tetragonal LaY₂Pd (P4/mmm, No. 123)
functional: r2SCAN
σ_abs/V for a small spherical nanoparticle in water at λ = 400–700 nm: 21 μm²/μm³
σ_abs/V for a small spherical nanoparticle in water at λ = 700–1350 nm: 4.8 μm²/μm³

Sr₄RhAg₂, (110)-oriented film, about 13 Å thick (on the ordered crystal's own axes)
functional: r2SCAN
electronic DOS in a window of about ±0.2 eV centered on the Fermi energy: 0.629 states/eV per atom

rhombohedral Pb₄SSe₂Te (R3m, No. 160), -1.5% biaxial strain in the (11-20) plane
functional: vdW-DF-C09
strain-induced change in total energy: 4.189 meV atom⁻¹
average in-plane stress (σxx + σyy)/2 (tensile > 0): -1.561 GPa

cubic Cd₃ZnSe₄ (P4̄3m, No. 215), Al_Zn
functional: HSE06
(0/+1) defect level above the top of the valence band: 1.68 eV
(0/+1) defect level below the bottom of the conduction band: 0.02 eV

fluorite CaF₂, nearest-neighbor Va_F–La_Ca pair
functional: PBE0
remark: La_Ca–v_F(+2) is lower with its parts further apart
association energy for (La_Ca–Va_F)⁺² formed from La_Ca⁺¹ + Va_F⁺¹ (energy released on pairing): -0.89 eV

beta-SnSe (Cmcm, No. 63), Ni_Sn
functional: r2SCAN+rVV10 with HSE06 band edges
remark: By its imaginary polar vibration the perfect crystal would distort at 0 K, and these numbers are for the undistorted form
structural relaxation energy after a defect of charge -1 captures a hole: 0.42 eV

cubic AgAl₅S₈ (F4̄3m, No. 216), (1 0 0) facet, top layer half a layer of Ag, then 2 S, from the bulk band edges
functional: r2SCAN
surface ionization energy: 5.5 eV

monoclinic FeTaTe₃ (P2₁/m, No. 11)
functional: LDA
magnetic moment per atom: 0.3 Bohr magnetons per atom

Y2RhPt3Al4 (P-4m2)
functional: r2SCAN
plasma frequency ωp: 4.28 eV
√⟨v_F²⟩: 4.32 ×10⁵ m/s
product of resistivity and mean free path: 13.5 ×10⁻¹⁶ Ω m²
lowest plasma frequency ωp: 3.48 eV
maximum plasma frequency: 4.62 eV
ρλ along the most favorable axis: 11.3 ×10⁻¹⁶ Ω m²

rhombohedral BaNiCr₂O₈ (R3̄, No. 148), at 600 K
functional: r2SCAN+U
a-axis κph within one 100 nm crystallite: 1.5 W m-1 K-1
κL ∥ b (within one 100 nm grain): 1.5 W m-1 K-1
intragranular κ_lat along the c axis (grain size 100 nm): 0.97 W m-1 K-1

orthorhombic WMoS₄ (Amm2, No. 38), Re_Mo, in the growth that favours it most
functional: r2SCAN+rVV10 with HSE06 band edges
defect formation energy of the +1 charge state for EF at the valence band edge: -0.06 eV
defect formation energy of the 0 charge state for EF at the valence band edge: 1.11 eV
defect formation energy of the -1 charge state for EF at the valence band edge: 2.68 eV

tetragonal Sr₂MgRh₃Zn₄ (P4̄m2, No. 115)
functional: r2SCAN
σ_abs/V for a small spherical nanoparticle in water at λ = 400–700 nm: 20 μm²/μm³
σ_abs/V for a small spherical nanoparticle in water at λ = 700–1350 nm: 5.7 μm²/μm³

NbHTe2 (R3m)
functional: r2SCAN+rVV10
Pugh ratio (K/G): 1.50
longitudinal elastic wave velocity (vl): 3.39 km s⁻¹
shear sound velocity: 2.02 km s⁻¹
average elastic wave velocity vm: 2.23 km s⁻¹
Debye temperature (ΘD): 242 K
minimum lattice thermal conductivity: 0.55 W m-1 K-1

Y2Cu3Ag (P4mm)
functional: r2SCAN
reflectivity (450 nm): 48 %
reflectivity (550 nm): 49 %
reflectivity (633 nm): 48 %
reflectivity (650 nm): 47 %

cubic CuIn₄ScO₈ (F4̄3m, No. 216)
functional: r2SCAN
V/N: 13 Å³/atom

tetragonal MnFe₃ (P4/mmm, No. 123)
functional: r2SCAN
average vacancy-set energy: 1.78 eV

SrGaTaO5 (C2/c), O vacancy, site 8f at 0.2 0.44 0.91
functional: r2SCAN with HSE06 band edges
remark: further charges may be stable
(0/+2) defect level above the top of the valence band: 3.30 eV
(0/+2) defect level below the bottom of the conduction band: 1.92 eV

rhombohedral Y₄Pd₂Ag (R3̄m, No. 166)
functional: r2SCAN
free-carrier plasma energy without interband screening: 3.72 eV
smallest principal Drude plasma energy ħω_p: 3.65 eV
lowest plasmon energy: 11.18 eV
LSPR quality factor −ε′/ε″ (λ = 633 nm): 0.55
absorptance averaged over the solar spectrum in the opaque limit: 40 %
visible light transmittance of a 10 nm film: 51 %

alpha-Co₂P₂O₇, at 600 K
functional: r2SCAN+U
cubic-to-harmonic force ratio in percent at classical thermal displacements: 18
percentage of the inverse lifetime of heat-carrying phonons due to four-phonon collisions: 17
coherences' conductivity κC as a percentage of total lattice thermal conductivity: 38

rhombohedral K₂ZrI₆ (R3̄, No. 148)
functional: r2SCAN+rVV10 shifted to the HSE06 gap
index of refraction at 589 nm for light polarized perpendicular to the c-axis: 2.31
c-axis refractive index at 589 nm: 2.38

Cu3In2GaSe6 (C2)
functional: r2SCAN
distance to the convex hull: 4 meV atom⁻¹
cohesive energy Ec: 3.43 eV atom⁻¹
volumetric mass density: 5.65 g/cm3

monoclinic Ru₂As₃P (Pm, No. 6)
functional: r2SCAN + spin-orbit coupling
remark: The undoped crystal's own electrons and holes change the coefficient by 10 μV/K or more up to 10¹⁸ per cm³ at 600 K and up to 10²⁰ at 900 K, and the second set's often at heavier doping and lower temperature too. Those values hang on the gap, and on giving electrons and holes the same relaxation time. r2SCAN usually makes a gap too narrow. HSE06 gives these bands a gap of 0.84 eV
S (undoped, highest-σ direction, 300 K): 412 μV/K
S (undoped, highest-σ direction, 600 K): 154 μV/K
S (undoped, highest-σ direction, 900 K): 47 μV/K
thermoelectric power of the undoped crystal along its second-best conducting axis at 300 K: 275 μV/K
thermoelectric power of the undoped crystal along its second-best conducting axis at 600 K: 43 μV/K
thermoelectric power of the undoped crystal along its second-best conducting axis at 900 K: -48 μV/K

rhombohedral Tl₆HgBr₈ (R3̄, No. 148)
functional: r2SCAN+rVV10 shifted to the HSE06 gap
static refractive index n(0): 2.23
clamped-ion dielectric permittivity ε(∞): 4.96
index of refraction n for 589 nm light: 2.37
optical birefringence (λ → ∞): 0.008
birefringence value (Δn) at λ = 589 nm: 0.031
Abbe number: 9.6

monoclinic Zr₄Co₃Rh (Pm, No. 6)
functional: r2SCAN
V/N: 17 Å³/atom